compound & space group & case & theory & remark & result & expt. \\
\hline
CaMg2Ir & Cmcm & - & SCAN+rVV10 & - & density of states N(E) averaged over approximately E$_{F}$ ± 0.2 eV 0.391 states/eV per atom & - \\
rhombohedral ordered Ti$_{0.5}$Hf$_{0.5}$N & R$\bar{3}$m & at 2 GPa & optB88-vdW & - & density of states N(E) averaged over approximately E$_{F}$ ± 0.2 eV 0.405 states/eV per atom; Fermi velocity averaged over the Fermi surface 6.183 10⁵ m/s & - \\
2H-tantalum(IV) selenide & - & -2% uniaxial strain along [11-20] & optB88-vdW & - & density of states N(E) averaged over approximately E$_{F}$ ± 0.2 eV 0.819 states/eV per atom & - \\
ZrCd & P4/nmm & (101) surface, 8.7 Å film & HSE06 & - & density of states N(E) averaged over approximately E$_{F}$ ± 0.2 eV 0.716 states/eV per atom & - \\
orthorhombic In$_{2}$Ga$_{2}$SbTe$_{3}$ & Imm2 & on the lattice of Al2In2SbTe3 & PBEsol & - & density of states N(E) averaged over approximately E$_{F}$ ± 0.2 eV 0.342 states/eV per atom & - \\
Pb3Ge5 & Amm2 & - & PBEsol & - & density of states N(E) averaged over approximately E$_{F}$ ± 0.2 eV 0.207 states/eV per atom; shear modulus (VRH average) 17.08 GPa; VRH-averaged elastic modulus E 45.55 GPa; ν$_{H}$ 0.334; longitudinal sound velocity v$_{l}$ (polycrystalline) 3.129 km/s; speed of sound (shear waves, polycrystal) 1.564 km/s & - \\
tetragonal CoNi$_{2}$Cu & P4/mmm & - & WC & - & density of states N(E) averaged over approximately E$_{F}$ ± 0.2 eV 0.791 states/eV per atom; Fermi velocity averaged over the Fermi surface 3.548 10⁵ m/s; spin polarization near the Fermi level -59.27 %; largest atomic spin magnetic moment 1.711 μ_B & - \\
rhombohedral VNbC$_{2}$ & R$\bar{3}$m & - & r²SCAN-L & - & density of states N(E) averaged over approximately E$_{F}$ ± 0.2 eV 0.460 states/eV per atom; Fermi velocity averaged over the Fermi surface 4.584 10⁵ m/s & - \\
tetragonal TiMg & P4/nmm & - & WC & doubtful & density of states N(E) averaged over approximately E$_{F}$ ± 0.2 eV 0.588 states/eV per atom; Fermi velocity averaged over the Fermi surface 2.850 10⁵ m/s & - \\
tetragonal ZrNi$_{2}$In$_{5}$ & I4/mmm & +1.5% biaxial strain in the (001) plane & HSE06 & - & density of states N(E) averaged over approximately E$_{F}$ ± 0.2 eV 0.280 states/eV per atom & - \\
rhombohedral BaAgZn$_{2}$ & R$\bar{3}$m & - & r2SCAN & - & density of states N(E) averaged over approximately E$_{F}$ ± 0.2 eV 0.629 states/eV per atom; Fermi velocity averaged over the Fermi surface 5.330 10⁵ m/s; direction-averaged Drude plasma frequency 4.961 eV; intraband plasma frequency ω$_{p}$ (E ∥ ab) 5.630 eV; unscreened plasma frequency along c 3.230 eV; direction-averaged ρλ 14.44 10⁻¹⁶ Ω m² & - \\
tetragonal YCo$_{2}$NiB & P4/mmm & on the lattice of YRh2NiB & BLYP & - & density of states N(E) averaged over approximately E$_{F}$ ± 0.2 eV 0.352 states/eV per atom; largest atomic spin magnetic moment 0.000 μ_B & - \\
orthorhombic NbIr$_{2}$Co & Cmcm & - & LDA & - & density of states N(E) averaged over approximately E$_{F}$ ± 0.2 eV 0.563 states/eV per atom & - \\
orthorhombic ordered Si$_{2.5}$Ge$_{0.5}$C$_{2}$ & Imm2 & - & LDA+SOC & - & density of states N(E) averaged over approximately E$_{F}$ ± 0.2 eV 0.086 states/eV per atom & - \\
La2SbBr2 & P-3m1 & - & SG4 & - & density of states N(E) averaged over approximately E$_{F}$ ± 0.2 eV 0.408 states/eV per atom & - \\
hexagonal tungsten monocarbide & - & - & PBEsol & - & density of states N(E) averaged over approximately E$_{F}$ ± 0.2 eV 0.147 states/eV per atom; shear modulus (VRH average) 296.5 GPa; VRH-averaged elastic modulus E 716.4 GPa; C11 736.9 GPa; C12 243.5 GPa; C13 188.4 GPa & shear modulus 280 GPa, Young's modulus 710 GPa, C11 720 GPa (single crystal), C12 254 GPa (single crystal), C13 267 GPa (single crystal) \\
tetragonal Ti$_{4}$WCo$_{3}$ & P4/mmm & - & PBEsol & - & density of states N(E) averaged over approximately E$_{F}$ ± 0.2 eV 0.961 states/eV per atom; shear modulus (VRH average) 57.44 GPa; VRH-averaged elastic modulus E 156.9 GPa; C11 258.3 GPa; C12 200.0 GPa; C13 130.8 GPa & - \\
rhombohedral BaMgPd$_{2}$ & R$\bar{3}$m & - & r2SCAN & - & density of states N(E) averaged over approximately E$_{F}$ ± 0.2 eV 0.406 states/eV per atom; Fermi velocity averaged over the Fermi surface 5.506 10⁵ m/s & - \\
Co3CuAl4 & P2/m & +2.4% uniaxial strain along [001] & LDA & - & density of states N(E) averaged over approximately E$_{F}$ ± 0.2 eV 0.532 states/eV per atom & - \\
orthorhombic RuCoAl & Cmcm & (001) surface plane, 4.2 Å film & PBEsol & - & density of states N(E) averaged over approximately E$_{F}$ ± 0.2 eV 1.347 states/eV per atom; spin polarization near the Fermi level -24.75 %; largest atomic spin magnetic moment 1.592 μ_B & - \\
tetragonal ScNbGa & P4/nmm & - & PBEsol & - & density of states N(E) averaged over approximately E$_{F}$ ± 0.2 eV 0.631 states/eV per atom; C11 128.9 GPa; C12 138.8 GPa; C13 56.80 GPa; C33 213.9 GPa; C44 56.51 GPa & - \\
Pd2Au3In3 & P-62m & - & SCAN & - & density of states N(E) averaged over approximately E$_{F}$ ± 0.2 eV 0.209 states/eV per atom & - \\
rhombohedral Ti$_{2}$Cr$_{2}$CN$_{3}$ & R$\bar{3}$m & (11$\bar{2}$0) surface plane, 7.4 Å film & LDA & - & density of states N(E) averaged over approximately E$_{F}$ ± 0.2 eV 0.650 states/eV per atom; largest atomic spin magnetic moment 0.003 μ_B & - \\
ScAuTe3 & Cmc21 & - & SOGGA11 & - & density of states N(E) averaged over approximately E$_{F}$ ± 0.2 eV 0.470 states/eV per atom & - \\
orthorhombic VCr$_{5}$ & Cmmm & - & r²SCAN-L & - & density of states N(E) averaged over approximately E$_{F}$ ± 0.2 eV 0.580 states/eV per atom & - \\
monoclinic La$_{2}$Mo$_{2}$C$_{3}$ & C2/m & +3% biaxial strain in the (100) plane, other dimensions held & PBEsol & doubtful: the average over energy may be far from the value at the Fermi level itself, and can even change the other way & density of states N(E) averaged over approximately E$_{F}$ ± 0.2 eV 0.433 states/eV per atom & - \\
RhIn2 & P4/mmm & - & N12-SX & - & density of states N(E) averaged over approximately E$_{F}$ ± 0.2 eV 0.364 states/eV per atom; Fermi velocity averaged over the Fermi surface 9.612 10⁵ m/s & - \\
Ge2In2Te5 & P-3m1 & - & LDA & - & density of states N(E) averaged over approximately E$_{F}$ ± 0.2 eV 0.268 states/eV per atom & - \\
hexagonal Y$_{2}$AgAuTe & P$\bar{6}$m2 & at 6 GPa & TM & - & density of states N(E) averaged over approximately E$_{F}$ ± 0.2 eV 1.016 states/eV per atom & - \\
tetragonal MgAgCu$_{2}$ & I$\bar{4}$m2 & (100) surface plane, 3.8 Å film & r²SCAN+D4 & - & density of states N(E) averaged over approximately E$_{F}$ ± 0.2 eV 0.387 states/eV per atom & - \\
tetragonal HfNb$_{2}$VC$_{4}$ & I4/mmm & - & HSE06 & - & density of states N(E) averaged over approximately E$_{F}$ ± 0.2 eV 0.305 states/eV per atom & - \\
orthorhombic SrAuGe$_{2}$ & Cmcm & - & LDA & - & density of states N(E) averaged over approximately E$_{F}$ ± 0.2 eV 0.380 states/eV per atom & - \\